- tetragonal ZnPd₅As [#123]: r2SCAN Drude plasma energy ħΩ_p 4.90 eV, r.m.s. Fermi speed 6.93 ×10⁵ m/s, ρ·λ 15.1 ×10⁻¹⁶ Ω m², plasma frequency along the direction where it is lowest 4.56 eV, largest principal plasma frequency 5.50 eV, resistivity scaling figure of merit ρλ for the best axis 11.6 ×10⁻¹⁶ Ω m²
- Cr2SnTeO8 [Cmmm]: r2SCAN+U valence-band separation Ev1 − Ev2 within the VBM spin channel 0.17 eV
- tetragonal GaRh₄TiMg₂ [#123]: r2SCAN avg. Im ε_inter for λ from 800 to 2500 nm 29
- monoclinic BaCsPSe₄ [#11]: r2SCAN+rVV10 centre of gravity of the occupied Se 4p states with respect to the top of the valence band -1.83 eV